Calculated properties

LiHF₂ [R3̄m] by vdW-DF-cx → magnetic moment 0.00 μB per atom
palladium chloride (PdCl₂) [Pnnm] by PBE → magnetic moment 0.00 μB per atom
ZnPb₂TeO₆ [R3] by r2SCAN → magnetic moment 0.00 μB per atom
manganese iodide (MnI₂) [R3̄m] by r2SCAN+rVV10 → magnetic moment 0.00 μB per atom
cubic perovskite ZrSrO₃ by r2SCAN+rVV10 → magnetic moment 0.00 μB per atom
barium titanium oxide (BaTi₂O₅) [C2] by r2SCAN → magnetic moment 0.00 μB per atom
Cd₄B₆O₁₃ [I4̄3m] by r2SCAN → magnetic moment 0.00 μB per atom
MnCuSrAsO₆ [C2] by r2SCAN → magnetic moment 0.00 μB per atom
europium beryllium aluminum oxide (EuBe₃Al₂O₇) [P1] by r2SCAN → magnetic moment 0.54 μB per atom
TiSi2O6 [P43212] by r2SCAN+rVV10 → magnetic moment 0.00 μB per atom
potassium silver gold sulfide (KAgAu₂S₂) [P3̄m1] by r2SCAN → magnetic moment 0.00 μB per atom
barium iron oxide (Ba₄Fe₄O₁₁) [Amm2] by r2SCAN → magnetic moment 0.00 μB per atom